Computed values

Calculations on HgBaGeSe<sub>4</sub> (Ama2) with r2SCAN yield a unit cell volume (28 atoms) of 860.3 Å³. With r2SCAN, we obtain for InCoFeTi (F-43m) a unit cell volume (16 atoms) of 217.1 Å³ and a volume per atom of 13.57 Å³. Calculations on Fe3GaSi2 (P6/mmm) with r2SCAN yield a unit cell volume of 80.94 Å³ and a number of formula units Z of 1. With PET-OMAD-S (machine-learned potential), we obtain for ZnMgS<sub>2</sub> (P-4m2) a unit cell volume of 83.38 Å³, a number of atoms in the cell of 4 and a volume per atom of 20.85 Å³. Calculations on Ag<sub>3</sub>Li<sub>4</sub>Ge (Pmmn) with r2SCAN yield a unit cell volume of 248.3 Å³ and a number of formula units Z of 2. With PET-OMat-S (machine-learned potential), we obtain for NiFe5 (P2/m) a unit cell volume (Z = 1) of 69.58 Å³. With r2SCAN, we obtain for Pt<sub>3</sub>Ir<sub>2</sub>P<sub>10</sub> (Pc) a unit cell volume (Z = 4) of 931.2 Å³. With r2SCAN, we obtain for AlB2-type zirconium boride a unit cell volume (3 atoms) of 30.84 Å³ and a volume per atom of 10.28 Å³. With r²SCAN+rVV10, we obtain for Pd<sub>3</sub>Cs<sub>2</sub>Se<sub>4</sub> (Fmmm) a unit cell volume (Z = 4) of 1016 Å³. With r2SCAN, we obtain for O'3-sodium nickelate a unit cell volume of 78.16 Å³, a number of formula units Z of 2 and a volume per atom of 9.770 Å³. With r2SCAN, we obtain for BeCu<sub>2</sub>O<sub>4</sub> (Fd-3m) a unit cell volume of 486.6 Å³ and a number of atoms in the cell of 56. Calculations on Cd<sub>3</sub>Zn<sub>2</sub>SeTe<sub>4</sub> (P1) with Stillinger-Weber (force field) yield a unit cell volume of 303.5 Å³, a number of formula units Z of 1 and a volume per atom of 30.35 Å³.